Computed values

## CsNaF3 [C2/m]
r2SCAN + SOC results
energy separation of the spin-split valence bands: 0.00 meV
k-linear spin-splitting coefficient of the valence band: 0.00 eV Å
spin splitting Δ_CB: 0.00 meV
conduction-band spin-splitting coefficient α: 0.00 eV Å

## Ta4MnGe [P4/mcc]
r²SCAN results
plasma frequency ω_p: 1.72 eV
square root of the mean-square Fermi velocity: 1.66 ×10⁵ m/s
electrical resistivity times electron MFP: 30.8 ×10⁻¹⁶ Ω m²
lowest free-carrier plasma energy: 1.70 eV
ω_p,max: 1.75 eV
ρλ product along the best axis: 29.9 ×10⁻¹⁶ Ω m²

## C32H16CuF12N8Sb2 [P-1, triclinic]
r2SCAN+rVV10 results
formation energy: -0.5 eV/atom

## Ba(OH)I·4H2O [P-1, triclinic]
r2SCAN+rVV10 results
electric field gradient V_zz at Ba: 8.75 ×10²¹ V/m²
EFG asymmetry parameter η at the Ba site: 0.29
magnitude of the Ba quadrupole coupling constant: 49.9 MHz
highest Ba NQR frequency: 25.3 MHz
electric field gradient V_zz at I: 4.88 ×10²¹ V/m²
EFG asymmetry parameter η at the I site: 0.72